{"compound": "CuNbO3", "space_group": "R-3, rhombohedral", "method": "DFT (r2SCAN)", "ab-plane effective electron mass [m0]": 2.4, "electron m* (∥ c) [m0]": 8.6}
{"compound": "Sr2Pd3AuAs4", "space_group": "P-4m2, tetragonal", "method": "DFT (r2SCAN)", "bulk modulus [GPa]": 93}
{"compound": "Mn2Pt4ZnGa", "space_group": "P4/mmm, tetragonal", "method": "DFT (r2SCAN)", "shear modulus [GPa]": 77, "E-modulus [GPa]": 204}
{"compound": "SrZn4Ge3", "space_group": "P4/mmm, tetragonal", "method": "MACE-MPA-0 (machine-learned potential)", "remark": "without LO-TO splitting", "highest phonon wavenumber at q = 0 (without LO–TO splitting) [cm-1]": 219}
{"compound": "Cd3Sn", "space_group": "Pm-3m, cubic", "method": "DFT (PBEsol)", "lowest zone-center optical phonon frequency (negative if imaginary) [cm-1]": 49.92, "electron-phonon coupling constant λ": 1.029, "electron MFP at 300 K [nm]": 6.058}
{"compound": "2H-WSe2", "system": "Se vacancy, growth conditions giving the lowest defect formation energy", "method": "r²SCAN+rVV10 with HSE06 band edges", "formation energy E_f of the defect with charge 0 for a Fermi level at the top of the valence band [eV]": 2.16, "formation energy E_f of the defect with charge -1 for a Fermi level at the top of the valence band [eV]": 3.32, "formation energy E_f of the defect with charge -2 for a Fermi level at the top of the valence band [eV]": 5.01}
{"compound": "PbHgSSe", "space_group": "P3m1, trigonal", "method": "MS-B86bl", "electron band mass [m0]": 0.16}
{"compound": "V4Co2N", "space_group": "Fd-3m, cubic", "method": "DFT (r2SCAN)", "shear modulus [GPa]": 123, "E-modulus [GPa]": 316, "negative ratio of transverse to axial strain": 0.28, "density [g/cm^3]": 7.13, "bulk modulus [GPa]": 240, "universal anisotropy index A^U": 0.00}